{"compound": "SrMnRuAs2", "space_group": "I-4m2", "system": "(101) surface, ending in As over Mn", "method": "r2SCAN", "work function [eV]": 4.01}
{"compound": "(331) C15 NdPt2 surface", "system": "terminated by half a plane of Pt, with Nd beneath", "method": "r2SCAN", "work function [eV]": 3.49}
{"compound": "(100) SrPtIn6 surface", "space_group": "P4/mmm, #123", "system": "terminated by Sr (out of SrPtIn2), with 4 In beneath", "method": "r2SCAN", "work function [eV]": 2.25}
{"compound": "(111) L21 Co2ZrSn surface", "system": "terminated by half a plane of Co, with Sn beneath", "method": "r2SCAN", "work function [eV]": 4.09}
{"compound": "(110) Mg4Hg3Sn surface", "space_group": "P4/mmm, #123", "method": "r2SCAN", "work function [eV]": 4.01}
{"compound": "(100) L21 YPd2In surface", "system": "YIn-terminated, with 2 Pd beneath", "method": "r2SCAN", "work function [eV]": 3.34}
{"compound": "(110) MoZn6 surface", "space_group": "Fm-3m, #225", "system": "terminated by 4 Zn, with MoZn2 beneath", "method": "r2SCAN", "work function [eV]": 4.08}
{"compound": "(100) Dy2Au2In surface", "space_group": "P4/mbm, #127", "system": "terminated by half a plane of In, with Au beneath", "method": "r2SCAN", "work function [eV]": 4.15}
{"compound": "HfZn", "space_group": "Pm-3m", "system": "(111) surface", "method": "r2SCAN", "work function [eV]": 4.00}
{"compound": "MgMnAu2", "system": "(110) film, about 9 Å thick, with Zn for the outermost Mg", "method": "HSE06", "remark": "doubtful", "work function [eV]": 4.44}
{"compound": "(110) Fe13Ge3 surface", "space_group": "Pm-3m, #221", "system": "Fe7Ge-terminated, with Fe6Ge2 beneath", "method": "r2SCAN", "work function [eV]": 4.69}
{"compound": "(001) NdPt surface", "space_group": "Pnma, #62", "method": "r2SCAN", "work function [eV]": 2.92}
{"compound": "(011) Ni3PtSi4 surface", "space_group": "P2_1/m, #11", "system": "no spin", "method": "r2SCAN", "work function [eV]": 4.76}
{"compound": "Ba3ZnAl4", "space_group": "Pmmn", "system": "(120) surface", "method": "r2SCAN", "work function [eV]": 1.76}
{"compound": "(11-20) Sc3IrGa3Ge2 surface", "space_group": "P-62m, #189", "system": "Ga-terminated, with 2 Sc beneath", "method": "r2SCAN", "work function [eV]": 3.30}
{"compound": "(310) RbMg4Mn6O15 surface", "space_group": "Im-3m, #229", "system": "O-terminated, with 2 Mg (out of Mg2Mn2O2), O, Mn (out of Mn2O2) and 2 O beneath", "method": "r2SCAN", "work function [eV]": 3.98}
{"compound": "(101) TbFeB4 surface", "space_group": "Pbam, #55", "method": "r2SCAN", "work function [eV]": 3.70}
{"compound": "SrPd2In", "space_group": "Pnma", "system": "(201) surface", "method": "r2SCAN", "work function [eV]": 3.12}
{"compound": "(201) B20 manganese silicide surface", "method": "r²SCAN+rVV10", "work function [eV]": 4.52}
{"compound": "(001) Ba2Cu2FeF12 surface", "space_group": "P-1, #2", "system": "terminated by half a plane of F, with half a plane of F and Cu beneath", "method": "r2SCAN", "work function [eV]": 7.49}
{"compound": "(100) indium monobismuthide surface", "space_group": "P4/nmm, #129", "system": "9.8 Å film", "method": "PBEsol", "work function [eV]": 4.02}
{"compound": "(101) CaPd4Sn2 surface", "space_group": "I4/mcm, #140", "system": "5.8 Å film", "method": "r2SCAN", "work function [eV]": 4.14}
{"compound": "Co4Al3Si", "space_group": "P4/mmm", "system": "(001) surface, ending in Al over Co, Al and Co", "method": "r2SCAN", "work function [eV]": 3.71}
{"compound": "U4Tc7Ge6", "space_group": "Im-3m", "system": "(111) surface, ending in 3 Ge over U4Tc6", "method": "r2SCAN", "work function [eV]": 3.99}